Computed values

HSE06 predicts that SiP4SeCl2 [P-1] has a computed VBM–CBM gap of 1.2 eV. HSE06 predicts that CSe2 (carbon diselenide) [Pa-3] (at 2 GPa) has a computed VBM–CBM gap of 2.8 eV. HSE06 gives MgHfNbC [P2/c] (superlattice, 2/2 stacking) a computed VBM–CBM gap of 0.0 eV. r2SCAN gives HoNiSb2 [P4/nmm] (remark: 4f levels left out) a computed VBM–CBM gap of 0.0 eV.